Simulation summary

monoclinic DyPmK2Se4 (P2/m, no. 10)
functional: r²SCAN+rVV10
K 3p orbital occupancy per atom: 6.0
K 3p-band center vs. VBM (occupied states): -13.10 eV
Pm 5d orbital occupancy per atom: 1.8
Dy 5d orbital occupancy per atom: 1.8
Se 4p orbital occupancy per atom: 4.9
Se 4p-band center vs. VBM (occupied states): -1.50 eV

monoclinic PtNb2S5 (C2/m, no. 12)
functional: DFT-r2SCAN
Pt 5d orbital occupancy per atom: 8.6
occupied Pt 5d band centre relative to E_F: -3.40 eV
Nb 4d orbital occupancy per atom: 4.0
S 3p orbital occupancy per atom: 4.4
occupied S 3p band centre relative to E_F: -3.62 eV

trigonal Cr2ScRbO8 (P-3m1, no. 164)
functional: DFT-r2SCAN
O 2p orbital occupancy per atom: 4.7
O 2p-band center vs. VBM (occupied states): -2.09 eV

Hf2WO4(PO4)2 (Pbcn)
functional: DFT-r2SCAN
Hf 5d orbital occupancy per atom: 1.7
Hf 5d-band center vs. VBM (occupied states): -3.70 eV
W 5d orbital occupancy per atom: 3.1
W 5d-band center vs. VBM (occupied states): -4.14 eV
P 3p orbital occupancy per atom: 1.0
P 3p-band center vs. VBM (occupied states): -4.93 eV

orthorhombic Ga2RhLa5 (Pbam, no. 55)
functional: DFT-r2SCAN
La 5d orbital occupancy per atom: 2.1
occupied La 5d band centre relative to E_F: -1.48 eV
La 4f orbital occupancy per atom: 0.1
occupied La 4f band centre relative to E_F: -1.33 eV
Rh 4d orbital occupancy per atom: 8.2
occupied Rh 4d band centre relative to E_F: -2.90 eV

Gd2YIrAu2In3 (Amm2)
functional: DFT-r2SCAN
Ir 5d orbital occupancy per atom: 8.1
occupied Ir 5d band centre relative to E_F: -2.31 eV
Au 5d orbital occupancy per atom: 9.5
occupied Au 5d band centre relative to E_F: -5.10 eV
In 5s orbital occupancy per atom: 1.2
occupied In 5s band centre relative to E_F: -5.86 eV

tetragonal In2ZnCu4Ti (P4/mmm, no. 123)
functional: DFT-r2SCAN
In 5s orbital occupancy per atom: 1.3
occupied In 5s band centre relative to E_F: -6.66 eV
In 5p orbital occupancy per atom: 3.0
occupied In 5p band centre relative to E_F: -3.49 eV

cubic Ir2TiY (Fm-3m, no. 225)
functional: DFT-r2SCAN
Y 4d orbital occupancy per atom: 2.3
occupied Y 4d band centre relative to E_F: -3.67 eV
Ti 3d orbital occupancy per atom: 2.7
occupied Ti 3d band centre relative to E_F: -2.75 eV
Ir 5d orbital occupancy per atom: 8.0
occupied Ir 5d band centre relative to E_F: -3.30 eV

tetragonal U2RbO5F (P4/mmm, no. 123)
functional: r²SCAN+U
O 2p orbital occupancy per atom: 4.6
O 2p-band center vs. VBM (occupied states): -2.50 eV
F 2p orbital occupancy per atom: 5.4
F 2p-band center vs. VBM (occupied states): -4.88 eV

Ba2UMg2As4 (C2/m)
functional: r²SCAN+rVV10
Ba 5p orbital occupancy per atom: 6.0
occupied Ba 5p band centre relative to E_F: -13.91 eV
U 6d orbital occupancy per atom: 2.6
U 5f orbital occupancy per atom: 2.9
occupied U 5f band centre relative to E_F: -0.88 eV
As 4s orbital occupancy per atom: 1.7

trigonal Al2AgNi3Zr2 (P3m1, no. 156)
functional: DFT-r2SCAN
Al 3p orbital occupancy per atom: 2.6
occupied Al 3p band centre relative to E_F: -2.91 eV

GaInO3 II
functional: DFT-r2SCAN
Ga 4p orbital occupancy per atom: 0.7
Ga 4p-band center vs. VBM (occupied states): -3.50 eV
O 2p orbital occupancy per atom: 4.9
O 2p-band center vs. VBM (occupied states): -2.18 eV

triclinic PtBaLi2Cl8 (P-1, no. 2)
functional: r²SCAN+rVV10
Ba 5p orbital occupancy per atom: 6.0
Ba 5p-band center vs. VBM (occupied states): -11.50 eV
Pt 5d orbital occupancy per atom: 8.0
Pt 5d-band center vs. VBM (occupied states): -3.73 eV
Cl 3p orbital occupancy per atom: 5.5
Cl 3p-band center vs. VBM (occupied states): -1.97 eV

rhombohedral Al3TiY2 (R-3m, no. 166)
functional: DFT-r2SCAN
Y 4d orbital occupancy per atom: 2.1
occupied Y 4d band centre relative to E_F: -1.71 eV
Ti 3d orbital occupancy per atom: 2.8
occupied Ti 3d band centre relative to E_F: -1.05 eV
Al 3p orbital occupancy per atom: 2.4
occupied Al 3p band centre relative to E_F: -2.49 eV

tetragonal Sn2Ir2Ba (I4/mmm, no. 139)
functional: DFT-r2SCAN
Sn 5p orbital occupancy per atom: 2.9
occupied Sn 5p band centre relative to E_F: -3.39 eV

monoclinic GdAgNa2Br6 (C2, no. 5)
functional: r²SCAN+rVV10
Ag 4d orbital occupancy per atom: 9.9
Ag 4d-band center vs. VBM (occupied states): -1.95 eV
Gd 5d orbital occupancy per atom: 1.7
Gd 4f orbital occupancy per atom: 7.1
Gd 4f-band center vs. VBM (occupied states): -4.55 eV
Br 4p orbital occupancy per atom: 5.5

monoclinic PdNbTe2 (P21/c, no. 14)
functional: r²SCAN+rVV10
Pd 4d orbital occupancy per atom: 9.2
occupied Pd 4d band centre relative to E_F: -3.77 eV
Nb 4d orbital occupancy per atom: 4.3
occupied Nb 4d band centre relative to E_F: -2.53 eV
Te 5s orbital occupancy per atom: 1.8
occupied Te 5s band centre relative to E_F: -11.64 eV

monoclinic BeTl2Br4 (P21/m, no. 11)
functional: r²SCAN+rVV10
Tl 6s orbital occupancy per atom: 1.9
Tl 6s-band center vs. VBM (occupied states): -3.32 eV
Tl 6p orbital occupancy per atom: 0.8
Br 4p orbital occupancy per atom: 5.3
Br 4p-band center vs. VBM (occupied states): -1.73 eV

orthorhombic Al4NiBa (Pmma, no. 51)
functional: DFT-r2SCAN
Ba 5p orbital occupancy per atom: 5.9
occupied Ba 5p band centre relative to E_F: -13.82 eV
Ni 3d orbital occupancy per atom: 8.9
occupied Ni 3d band centre relative to E_F: -2.69 eV
Al 3p orbital occupancy per atom: 2.4
occupied Al 3p band centre relative to E_F: -3.38 eV

CrB-type AlHf
functional: DFT-r2SCAN
Hf 5d orbital occupancy per atom: 3.1
occupied Hf 5d band centre relative to E_F: -1.71 eV
Al 3p orbital occupancy per atom: 2.3
occupied Al 3p band centre relative to E_F: -2.89 eV

cubic PuCaCs2Cl6 (Fm-3m, no. 225)
functional: r²SCAN+U
Cl 3p orbital occupancy per atom: 5.6
Cl 3p-band center vs. VBM (occupied states): -5.81 eV

rhombohedral Au3Rb8OBr3 (R-3m, no. 166)
functional: r²SCAN+rVV10
Br 4p orbital occupancy per atom: 5.8
Br 4p-band center vs. VBM (occupied states): -2.97 eV

orthorhombic SnCa6Ge2 (Immm, no. 71)
functional: DFT-r2SCAN
Sn 5s orbital occupancy per atom: 1.7
occupied Sn 5s band centre relative to E_F: -7.20 eV
Sn 5p orbital occupancy per atom: 4.2
occupied Sn 5p band centre relative to E_F: -1.87 eV
Ge 4s orbital occupancy per atom: 1.7
occupied Ge 4s band centre relative to E_F: -8.20 eV

monoclinic C6H4N8O3 (C2/c, no. 15)
functional: r²SCAN+rVV10
C 2p orbital occupancy per atom: 2.3
C 2p-band center vs. VBM (occupied states): -6.24 eV
H 1s orbital occupancy per atom: 0.5
H 1s-band center vs. VBM (occupied states): -7.82 eV
O 2p orbital occupancy per atom: 3.7
O 2p-band center vs. VBM (occupied states): -5.84 eV

CuZnPdO4 (Imma)
functional: r²SCAN+U
O 2p orbital occupancy per atom: 5.1
O 2p-band center vs. VBM (occupied states): -3.61 eV

ScCu2Zn9 (I41/amd)
functional: DFT-r2SCAN
Sc 3d orbital occupancy per atom: 2.3
occupied Sc 3d band centre relative to E_F: -1.48 eV
Cu 3d orbital occupancy per atom: 9.8
occupied Cu 3d band centre relative to E_F: -3.42 eV
Zn 3d orbital occupancy per atom: 10
occupied Zn 3d band centre relative to E_F: -7.65 eV

monoclinic TiAmMnCaO6 (Pc, no. 7)
functional: r²SCAN+U
Ti 3d orbital occupancy per atom: 1.9
Ti 3d-band center vs. VBM (occupied states): -4.94 eV
O 2p orbital occupancy per atom: 5.0
O 2p-band center vs. VBM (occupied states): -4.08 eV

Ti4CoNi (F-43m)
functional: DFT-r2SCAN
Ti 3d orbital occupancy per atom: 2.9
occupied Ti 3d band centre relative to E_F: -1.79 eV
Co 3d orbital occupancy per atom: 7.9
occupied Co 3d band centre relative to E_F: -2.27 eV
Ni 3d orbital occupancy per atom: 8.8
occupied Ni 3d band centre relative to E_F: -2.43 eV

monoclinic SbN2Te2 (C2/m, no. 12)
functional: r²SCAN+rVV10
Sb 5s orbital occupancy per atom: 1.8
occupied Sb 5s band centre relative to E_F: -9.18 eV
Sb 5p orbital occupancy per atom: 2.7
occupied Sb 5p band centre relative to E_F: -3.94 eV
N 2p orbital occupancy per atom: 3.0
occupied N 2p band centre relative to E_F: -6.72 eV

Tl2Pb3ZrSe6 (C2/m)
functional: r²SCAN+rVV10
Tl 6s orbital occupancy per atom: 1.9
Tl 6s-band center vs. VBM (occupied states): -4.67 eV
Tl 6p orbital occupancy per atom: 1.1
Pb 6s orbital occupancy per atom: 1.9
Pb 6s-band center vs. VBM (occupied states): -7.76 eV
Pb 6p orbital occupancy per atom: 1.6

orthorhombic Sn2Ga2Y (Cmcm, no. 63)
functional: DFT-r2SCAN
Y 4d orbital occupancy per atom: 2.2
occupied Y 4d band centre relative to E_F: -2.73 eV
Ga 4s orbital occupancy per atom: 1.2
occupied Ga 4s band centre relative to E_F: -6.01 eV
Ga 4p orbital occupancy per atom: 2.0
occupied Ga 4p band centre relative to E_F: -4.31 eV

tetragonal RuFe2Cr (P4/mmm, no. 123)
functional: DFT-r2SCAN
Cr 3d orbital occupancy per atom: 5.0
occupied Cr 3d band centre relative to E_F: -2.45 eV
Fe 3d orbital occupancy per atom: 6.6
occupied Fe 3d band centre relative to E_F: -2.93 eV
Ru 4d orbital occupancy per atom: 7.5
occupied Ru 4d band centre relative to E_F: -2.64 eV